- MoTaW4 (space group Cmmm): PBEsol lowest optical-branch frequency at the BZ center (negative for an imaginary mode) 148.5 cm-1